Computed values

compound  space group  method  remark  result
PdIn2Te3  No. 71  PBEsol  -  unit cell volume 309.6 Å³; number of formula units Z 2
PbSnSTe  No. 119  r²SCAN+rVV10  -  unit cell volume 468.7 Å³; number of formula units Z 4
KCrCl3  C2/c  r²SCAN+U  -  unit cell volume 493.2 Å³; number of atoms in the cell 20; volume per atom 24.66 Å³
InVO4  No. 216  LAK  -  unit cell volume 649.3 Å³; number of formula units Z 4; volume per atom 27.05 Å³
AlGaV2O8  No. 12  SevenNet-l3i5 (machine-learned potential)  -  unit cell volume 281.2 Å³; number of formula units Z 2
GePbC  I41md  PBEsol  doubtful: the cell's symmetry or starting geometry may have kept it from a lower structure  unit cell volume (Z = 4) 240.5 Å³
Ag2SiSeTe2  No. 36  PET-MAD-S 1.6 (machine-learned potential)  -  unit cell volume 678.9 Å³; number of atoms in the cell 24; volume per atom 28.29 Å³
NiSe2  No. 227  r²SCAN+rVV10  -  unit cell volume 937.9 Å³; number of formula units Z 16
HfTa2NbC4  Pmmm  r2SCAN  -  unit cell volume (Z = 1) 91.51 Å³
SnSi3  Cmcm  PBE  -  unit cell volume (16 atoms) 380.9 Å³
RbCoSe2  No. 119  HSE06  -  unit cell volume (8 atoms) 205.0 Å³; volume per atom 25.62 Å³
Pd6InSn7  Cm  r2SCAN  -  unit cell volume (Z = 2) 591.4 Å³
Rh3Zn  No. 123  r2SCAN  -  unit cell volume (4 atoms) 54.43 Å³; volume per atom 13.61 Å³
Al3Pt  No. 221  PBEsol  -  unit cell volume (4 atoms) 59.38 Å³; volume per atom 14.85 Å³
Hf5C4N  R-3m  r2SCAN  -  unit cell volume (hexagonal axes) 368.3 Å³; number of formula units Z 3
Sr2IrZn  No. 160  PBEsol  -  unit cell volume (hexagonal axes, Z = 3) 377.9 Å³
CaCeNb2O8  No. 5  PBEsol  -  unit cell volume 296.4 Å³; number of atoms in the cell 24
rhombohedral Ni3C  -  HSE06  -  unit cell volume (hexagonal axes) 228.7 Å³; number of formula units Z 6
Y7Co2Se2  No. 44  r2SCAN  -  unit cell volume (22 atoms) 548.0 Å³
stibnite Sb2S3  -  r²SCAN+rVV10  -  unit cell volume 494.2 Å³; number of formula units Z 4
Sc3Ni2Ga  No. 123  r2SCAN  -  unit cell volume (6 atoms) 99.86 Å³
CsSe4S5  No. 1  r²SCAN+rVV10  -  unit cell volume 631.0 Å³; number of atoms in the cell 20
A15 V3Si  -  BEEF-vdW  -  unit cell volume (8 atoms) 103.8 Å³
LiCaF3  Pm-3m  PBEsol  -  unit cell volume 50.45 Å³; number of formula units Z 1
NbVN2  No. 26  AM05  -  unit cell volume (8 atoms) 76.91 Å³; volume per atom 9.614 Å³
Sn2BiScSe2S3  Cm  PBEsol  -  unit cell volume (18 atoms) 459.3 Å³
GaAl3N4  No. 215  PET-OMat-S (machine-learned potential)  -  unit cell volume (8 atoms) 87.39 Å³
β-Ti3Au  Pm-3n  r2SCAN  -  unit cell volume 131.8 Å³; number of formula units Z 2; volume per atom 16.47 Å³
SrH2Se2  No. 12  rev-vdW-DF2  -  unit cell volume (10 atoms) 247.9 Å³; volume per atom 24.79 Å³
Hg4O2BrF  No. 2  r²SCAN+rVV10  -  unit cell volume 314.2 Å³; number of atoms in the cell 16
CuAu-ordered InGaSb2  P-4m2  revTPSS  -  unit cell volume 127.3 Å³; number of formula units Z 1
RbAg2F6  No. 123  r2SCAN  -  unit cell volume 150.2 Å³; number of formula units Z 1